Computed values

r2SCAN meta-GGA predicts that tetragonal SrB2S4 (I422) has a volume of the conventional unit cell of 274.3 Å³, a number of atoms in the cell of 14 and a volume per atom of 19.59 Å³.

r2SCAN meta-GGA predicts that In (Fm-3m) has a cell volume V (4 atoms) of 105.2 Å³.

r²SCAN+rVV10 gives Ti2Nb3Ru5 (P4/mmm) a conventional cell volume of 150.8 Å³ and a number of atoms in the cell of 10.

PET-OMat-S (machine-learned potential) gives TaNbW6 (Cmmm) a volume of the unit cell of 265.8 Å³ and a number of atoms in the cell of 16.